First-principles data

## CoGaO6Te [No. 102]
GW (G0W0@r2SCAN) results
VBM quasiparticle weight Z: 0.69
CBM quasiparticle weight Z: 0.73